Calculated properties

| formula | space group | case | method | result |
|---|---|---|---|---|
| RbK2Ag3As2 | R-3m | - | r²SCAN+rVV10 | lattice thermal conductivity along the most conductive direction at 300 K (BTE, r2SCAN) 1.22 W/mK |
| Pt3Se8Ta2 | Pbam | - | DFT-r2SCAN | lattice thermal conductivity along the most conductive direction at 300 K (BTE, r2SCAN) 17.22 W/mK |
| cubic antiperovskite BiNSr3 | - | temperature: 300 | DFT-r2SCAN | lattice thermal conductivity along the most conductive direction at 300 K (BTE, r2SCAN) 2.91 W/mK; isotope-pure κph at T = 300 K, averaged over directions (BTE, r2SCAN) 2.91 W/mK; fractional four-phonon contribution to the inverse lifetime of heat-carrying phonons at 300 K from Boltzmann transport theory at the r2SCAN level 15.0 %; mean free path above which phonons carry half of the heat at 300 K (Boltzmann transport, r²SCAN) 7.3 nm; r2SCAN phonon thermal conductivity in the a direction at 300 K from Boltzmann transport theory 2.91 W/mK; phonon thermal conductivity along b at 300 K from r²SCAN Boltzmann transport calculations 2.91 W/mK |
| MoS4W | Pmma | temperature: 300 | r²SCAN+rVV10 | lattice thermal conductivity along the most conductive direction at 300 K (BTE, r2SCAN) 101.74 W/mK; isotope-pure κph at T = 300 K, averaged over directions (BTE, r2SCAN) 67.35 W/mK; fractional four-phonon contribution to the inverse lifetime of heat-carrying phonons at 300 K from Boltzmann transport theory at the r2SCAN level 3.0 %; mean free path above which phonons carry half of the heat at 300 K (Boltzmann transport, r²SCAN) 190.3 nm; r2SCAN phonon thermal conductivity in the a direction at 300 K from Boltzmann transport theory 3.09 W/mK; phonon thermal conductivity along b at 300 K from r²SCAN Boltzmann transport calculations 101.74 W/mK |
| scandium orthoaluminate (ScAlO3) | P6_3cm | temperature: 300, grain: 20 | DFT-r2SCAN | lattice thermal conductivity along the most conductive direction at 300 K (BTE, r2SCAN) 18.11 W/mK; isotope-pure κph at T = 300 K, averaged over directions (BTE, r2SCAN) 17.46 W/mK; fractional four-phonon contribution to the inverse lifetime of heat-carrying phonons at 300 K from Boltzmann transport theory at the r2SCAN level 4.0 %; mean free path above which phonons carry half of the heat at 300 K (Boltzmann transport, r²SCAN) 61.0 nm; r2SCAN phonon thermal conductivity in the a direction at 300 K from Boltzmann transport theory 17.10 W/mK; phonon thermal conductivity along b at 300 K from r²SCAN Boltzmann transport calculations 17.10 W/mK |
| terbium sesquitelluride (Tb2Te3) | Fddd | - | DFT-r2SCAN | lattice thermal conductivity along the most conductive direction at 300 K (BTE, r2SCAN) 2.29 W/mK |
| zirconium orthogermanate (ZrGeO4) | I4_1/a | temperature: 300 | DFT-r2SCAN | lattice thermal conductivity along the most conductive direction at 300 K (BTE, r2SCAN) 15.11 W/mK; isotope-pure κph at T = 300 K, averaged over directions (BTE, r2SCAN) 13.59 W/mK; fractional four-phonon contribution to the inverse lifetime of heat-carrying phonons at 300 K from Boltzmann transport theory at the r2SCAN level 2.0 %; mean free path above which phonons carry half of the heat at 300 K (Boltzmann transport, r²SCAN) 33.3 nm; r2SCAN phonon thermal conductivity in the a direction at 300 K from Boltzmann transport theory 15.11 W/mK; phonon thermal conductivity along b at 300 K from r²SCAN Boltzmann transport calculations 15.11 W/mK |